Computed values

Q: What does r2SCAN+D3(BJ)-ATM give for MgZnGeO4 (Imma)?
A: The unit cell volume is 283.0 Å³ and the number of atoms in the cell is 28.

Q: What does PBE+D3(BJ) give for rhombohedral Bi2Se3 (R-3m, rhombohedral)?
A: The unit-cell volume (hexagonal axes) is 422.6 Å³ and the number of formula units Z is 3.

Q: What does HSE06 hybrid DFT give for P-phase NaNbO3?
A: The conventional cell volume (40 atoms) is 474.4 Å³.

Task: estimate the DFT (PBEsol) result for CaPdSi2Ge (I4mm, tetragonal).
Answer: unit cell volume (Z = 2) 180.6 Å³ and volume per atom 18.06 Å³

Task: estimate the r2SCAN+U result for tetragonal MoO2.
Answer: unit cell volume (Z = 2) 69.36 Å³ and volume per atom 11.56 Å³

Q: What does r2SCAN+rVV10 give for BiAs (R-3m, rhombohedral)?
A: The conventional cell volume (hexagonal axes) is 344.9 Å³, the number of atoms in the cell is 12 and the volume per atom is 28.74 Å³.

Q: What does r2SCAN+D3(BJ)+SOC give for Ba3SrNb2O9 (P-3m1, trigonal)?
A: The unit cell volume (15 atoms) is 232.1 Å³.

Q: What does PET-OMAD-S (machine-learned potential) give for Mg4TaNbN6 (C2)?
A: The unit cell volume is 248.3 Å³ and the number of atoms in the cell is 24.

Q: What does PET-OMat-S (machine-learned potential) give for L12 CrPd3?
A: The unit cell volume (Z = 1) is 59.25 Å³ and the volume per atom is 14.81 Å³.

Task: estimate the r2SCAN+rVV10 result for Y2Mg3P4 (P2/m, monoclinic).
Answer: unit cell volume (72 atoms) 1503 Å³ and volume per atom 20.88 Å³

Q: What does GFN1-xTB (tight binding) give for Cu (Fm-3m, cubic)?
A: The volume of the unit cell is 55.84 Å³ and the number of atoms in the cell is 4.

Task: estimate the r2SCAN meta-GGA result for Sr4CaPtTl2 (Fmmm, orthorhombic).
Answer: volume of the unit cell 2244 Å³ and number of formula units Z 8

Task: estimate the r2SCAN+rVV10 result for C4Cl3CoO4Ge (R3).
Answer: volume of the conventional unit cell (hexagonal axes, Z = 3) 728.5 Å³

Task: estimate the DFT (PBEsol) result for FeCoMnNi (Pmmm, orthorhombic).
Answer: cell volume V 41.47 Å³, number of atoms in the cell 4 and volume per atom 10.37 Å³

Q: What does HSE06 hybrid DFT give for LiAgCrO4 (I-4, tetragonal)?
A: The unit cell volume is 210.1 Å³ and the number of formula units Z is 2.

Task: estimate the r2SCAN meta-GGA result for Hf6C (R-3, rhombohedral).
Answer: volume of the unit cell (hexagonal axes) 422.1 Å³ and number of formula units Z 3

Task: estimate the r2SCAN meta-GGA result for Cr2Mn (Cmcm).
Answer: volume of the conventional unit cell (Z = 4) 132.6 Å³ and volume per atom 11.05 Å³

Q: What does r2SCAN+rVV10 give for YZnPO (R-3m, rhombohedral)?
A: The unit cell volume (hexagonal axes) is 390.2 Å³ and the number of formula units Z is 6.

Task: estimate the r2SCAN meta-GGA result for Be3N2 (P6_3/mmc, hexagonal).
Answer: unit cell volume (10 atoms) 67.80 Å³

Q: What does DFT (PBE) give for SnSiGe2O8 (P2/m, monoclinic)?
A: The volume of the conventional unit cell is 119.7 Å³ and the number of formula units Z is 1.

Task: estimate the PET-MAD-S 1.6 (machine-learned potential) result for Ti3MoGe2 (P4/mmm).
Answer: unit cell volume (6 atoms) 94.20 Å³

Task: estimate the r2SCAN meta-GGA result for Cs4NpF10 (I4/m, tetragonal).
Answer: cell volume (Z = 2) 705.3 Å³ and volume per atom 23.51 Å³

Q: What does r2SCAN+U+rVV10 give for AuCr2SbO4 (P1)?
A: The unit-cell volume (Z = 2) is 219.5 Å³ and the volume per atom is 13.72 Å³.

Task: estimate the r2SCAN+rVV10 result for SiBAsO6 (P2_1, monoclinic).
Answer: unit cell volume 429.8 Å³ and number of atoms in the cell 36